DFT results

Mg2SbI (I-42d)
functional: HSE06 with spin-orbit coupling where it matters, averaged at 300 K, over all directions
mean hole mass in HSE06: 2.71 mₑ